{"compound": "AlSCl", "space_group": "R3m, #160", "method": "r2SCAN+rVV10", "volume of the unit cell (hexagonal axes, Z = 3) [Å³]": 183.3, "volume per atom [Å³]": 20.37}
{"compound": "BaNiF6", "space_group": "R-3m", "method": "MS-B86bl", "volume of the unit cell (hexagonal axes) [Å³]": 349.5, "number of formula units Z": 3, "volume per atom [Å³]": 14.56}
{"compound": "CePtSi", "space_group": "I41md", "method": "DFT (PBEsol)", "volume of the unit cell [Å³]": 242.5, "number of formula units Z": 4}
{"compound": "ZrTiSi2", "space_group": "P21/m, #11", "method": "MACE-MPA-0 (machine-learned potential)", "volume of the unit cell [Å³]": 130.6, "number of formula units Z": 2}